Computed values

Crystal	Symmetry	Method	d_NN(Li–O) [Å]	d_NN(Cu–O) [Å]
CuLi2O2	Immm, No. 71	r2SCAN+U	1.93	1.96